* Cs₂LiAl₃F₁₂ (R-3m), missing Li atom: r²SCAN with HSE06 band edges (remark: further charges may be stable) zero phonon line (electron capture at charge 0) 6.49 eV, relaxation energy (electron capture at charge 0) 2.69 eV, mean phonon energy (electron capture at charge 0) 64 meV, classical barrier to nonradiative capture (electron capture at charge 0) 1.33 eV, emission peak if radiative (electron capture at charge 0) 3.79 eV, emission width at 300 K (electron capture at charge 0) 1.06 eV